Within GGA-PBEsol, a PbSe2(110) slab (space group Pa-3, No. 205) (thickness t = 5.1 Å) is found to have a surface formation energy of 0.27 J m⁻².
Within r2SCAN meta-GGA, LiLa(CN2)2 (space group P2_1/m, No. 11) is found to have a specific isochoric heat capacity c_v at T = 298 K of 0.588 kJ/(kg K).
Within r2SCAN meta-GGA, La5Ag2Sn (space group I4/mcm, No. 140) is found to have a V/N of 31.4 Å3/atom.
SrSe4Br6 (space group P-1) was studied in r2SCAN+rVV10, where its distance to the convex hull equals 60 meV per atom, its cohesive energy equals 2.64 eV/atom and its mass density equals 4.27 g/cc.
AlB2-type LuB2 (space group P6/mmm, No. 191) was studied in HSE12s, where its calculated energy band gap equals 0.00 eV.
Mg3ZnS4 (space group P-43m, No. 215) (for T = 300 K) was studied in r2SCAN meta-GGA, where its frequency ω at which the normalized cumulative κ_L reaches 50% equals 64 1/cm and its frequency ω at which the normalized cumulative κ_L reaches 90% equals 158 1/cm.
Y3CuGeS7 (space group P6_3, No. 173) was studied in r2SCAN meta-GGA, where its fixed-lattice el-ph contribution to dE_g/dT at 300 K equals -0.73 meV/K, its electron-phonon zero-point renormalization of the band gap (fixed lattice) equals -177 meV and its electron-phonon renormalization of the band gap at 300 K (fixed lattice) equals -313 meV.
IrBi2 (space group P2_1/c, No. 14) was studied in HSE06 + SOC, where its 300 K intrinsic carrier concentration equals 1.6e+18 cm⁻³, its 600 K intrinsic carrier concentration equals 1.1e+19 cm⁻³ and its 900 K intrinsic carrier concentration equals 4e+19 cm⁻³.